| compound | functional | remark | lattice vibrational entropy at 300 K [k_B per atom] | E_ZPE [meV per atom] |
|---|---|---|---|---|
| a-Ge13Sb9Te71Se7 (at.%) | r2SCAN+rVV10 | a learned potential made the glass | 5.92 | 18.8 |